Simulation summary

trigonal Ca1 O6 Si1 Te1 (space group P312) by r2SCAN+U, scaled to measurement -> Eem(Mn²⁺) from r²SCAN+U 2.41 eV
trigonal As2 Ca1 O6 (space group P-31m) by r2SCAN+U, scaled to measurement -> Eem(Mn²⁺) from r²SCAN+U 2.43 eV
β-Mg2P2O7 (space group C2/m) by r2SCAN+U, scaled to measurement -> Eem(Mn²⁺) from r²SCAN+U 1.91 eV
orthorhombic Ca1 Cl4 Na2 (space group Pbam) by r2SCAN+U, scaled to measurement -> Eem(Mn²⁺) from r²SCAN+U 2.03 eV